Computed values

Task: estimate the r2SCAN+U result for trigonal BaNiIrO6 [P312, trigonal].
Answer: S_vib at 50 K 18.9 J/(mol K), S_vib at 100 K 53.1 J/(mol K), S_vib at 200 K 120.6 J/(mol K), S_vib at 298 K 180.9 J/(mol K), S_vib at 600 K 313.2 J/(mol K) and S_vib at 1000 K 422.1 J/(mol K)

Task: estimate the r2SCAN result for orthorhombic Pt3Si [Pnma, orthorhombic].
Answer: S_vib at 50 K 24.4 J/(mol K), S_vib at 100 K 62.8 J/(mol K), S_vib at 200 K 116.8 J/(mol K), S_vib at 298 K 153.2 J/(mol K), S_vib at 600 K 220.4 J/(mol K) and S_vib at 1000 K 270.8 J/(mol K)

Q: What does r2SCAN give for rhombohedral silver tantalate (AgTaO3) [R-3, rhombohedral]?
A: The S_vib at 50 K is 19.5 J/(mol K), the S_vib at 100 K is 48.0 J/(mol K), the S_vib at 200 K is 94.5 J/(mol K), the S_vib at 298 K is 130.5 J/(mol K), the S_vib at 600 K is 206.5 J/(mol K) and the S_vib at 1000 K is 267.5 J/(mol K).

Task: estimate the r2SCAN+rVV10 result for monoclinic ordered Ca3BiAs0.5P0.5 [P2_1/c, monoclinic].
Answer: S_vib at 50 K 32.0 J/(mol K), S_vib at 100 K 79.0 J/(mol K), S_vib at 200 K 149.0 J/(mol K), S_vib at 298 K 195.0 J/(mol K), S_vib at 600 K 280.0 J/(mol K) and S_vib at 1000 K 343.0 J/(mol K)

Q: What does r2SCAN give for ErAuPb [F-43m]?
A: The S_vib at 50 K is 24.9 J/(mol K), the S_vib at 100 K is 62.4 J/(mol K), the S_vib at 200 K is 109.8 J/(mol K), the S_vib at 298 K is 138.6 J/(mol K), the S_vib at 600 K is 190.5 J/(mol K) and the S_vib at 1000 K is 228.6 J/(mol K).

Q: What does r2SCAN+U give for rhombohedral Sr6Mn5O15 [R32, rhombohedral]?
A: The S_vib at 50 K is 42 J/(mol K), the S_vib at 100 K is 153 J/(mol K), the S_vib at 200 K is 377 J/(mol K), the S_vib at 298 K is 564 J/(mol K), the S_vib at 600 K is 959 J/(mol K) and the S_vib at 1000 K is 1279 J/(mol K).

When La2O3 (P-3m1) is measured, the standard entropy is 128.03 J/(mol K) (298 K).
Task: estimate the r2SCAN result for La2O3 [R-3c].
Answer: S_vib at 50 K 12.0 J/(mol K), S_vib at 100 K 39.0 J/(mol K), S_vib at 200 K 92.5 J/(mol K), S_vib at 298 K 133.5 J/(mol K), S_vib at 600 K 214.5 J/(mol K) and S_vib at 1000 K 276.5 J/(mol K)

Task: estimate the r2SCAN result for hexagonal La3LuBeS7 [P6_3, hexagonal].
Answer: S_vib at 50 K 43 J/(mol K), S_vib at 100 K 126 J/(mol K), S_vib at 200 K 270 J/(mol K), S_vib at 298 K 374 J/(mol K), S_vib at 600 K 572 J/(mol K) and S_vib at 1000 K 722 J/(mol K)

Q: What does r2SCAN give for orthorhombic SrMgGe [Pnma, orthorhombic]?
A: The S_vib at 50 K is 11.4 J/(mol K), the S_vib at 100 K is 38.4 J/(mol K), the S_vib at 200 K is 80.4 J/(mol K), the S_vib at 298 K is 108.3 J/(mol K), the S_vib at 600 K is 159.3 J/(mol K) and the S_vib at 1000 K is 197.1 J/(mol K).

Q: What does r2SCAN give for monoclinic cupric metaphosphate (CuP2O6) [C2/c, monoclinic]?
A: The S_vib at 50 K is 11.7 J/(mol K), the S_vib at 100 K is 38.7 J/(mol K), the S_vib at 200 K is 96.3 J/(mol K), the S_vib at 298 K is 145.8 J/(mol K), the S_vib at 600 K is 263.7 J/(mol K) and the S_vib at 1000 K is 366.3 J/(mol K).

Task: estimate the r2SCAN result for orthorhombic ordered Ba0.5Ca0.5O [Pnma, orthorhombic].
Answer: S_vib at 50 K 4.8 J/(mol K), S_vib at 100 K 16.0 J/(mol K), S_vib at 200 K 37.6 J/(mol K), S_vib at 298 K 54.2 J/(mol K), S_vib at 600 K 86.8 J/(mol K) and S_vib at 1000 K 111.8 J/(mol K)

Task: estimate the r2SCAN result for Gd2OSeF2 [P63/m].
Answer: S_vib at 50 K 13.8 J/(mol K), S_vib at 100 K 49.8 J/(mol K), S_vib at 200 K 117.0 J/(mol K), S_vib at 298 K 166.8 J/(mol K), S_vib at 600 K 265.2 J/(mol K) and S_vib at 1000 K 339.6 J/(mol K)